DFT results

At the DFT-HSE06 level, Al(CO3)(OH) in Cc shows a cell volume (Z = 4) of 309.1 Å³.

According to DFT-PBEsol, Al4CuIr2 in R-3m has a volume of the unit cell (hexagonal axes) of 306.1 Å³, a number of atoms in the cell of 21 and a volume per atom of 14.58 Å³.

According to DFT-PBEsol, GaSbP2 in P-4m2 has a volume of the conventional unit cell (Z = 1) of 96.95 Å³.

At the DFT-r2SCAN level, InPt2Zr in P42/mmc shows a conventional cell volume (16 atoms) of 295.3 Å³ and a volume per atom of 18.46 Å³.

According to DFT-r2SCAN, Zn2Ag3CuSr4 in Cm has a volume of the unit cell of 533.5 Å³ and a number of atoms in the cell of 20.

At the r2SCAN+SOC level, WSi5C6 in C222 shows a unit-cell volume (Z = 2) of 262.0 Å³.

According to DFT-HSE06, AgLi4NI2 in Immm has a unit cell volume of 339.9 Å³ and a number of formula units Z of 2.

According to r2SCAN+rVV10, In2YN3 in Cmc21 has a unit cell volume (24 atoms) of 389.3 Å³ and a volume per atom of 16.22 Å³.

At the PW91 level, Al2AsP in P-4m2 shows a cell volume V of 89.94 Å³ and a number of atoms in the cell of 4.

At the DFT-r2SCAN level, Cu2Li2O3 in I4/mmm shows a volume of the conventional unit cell (14 atoms) of 125.7 Å³ and a volume per atom of 8.980 Å³.

According to BEEF-vdW, LaKCl4 in P4/mmm has a conventional cell volume of 182.2 Å³ and a number of formula units Z of 1.

At the DFT-r2SCAN level, uranyl sulfate (UO2(SO4)) in P42/m shows a volume of the unit cell of 254.2 Å³ and a number of atoms in the cell of 16.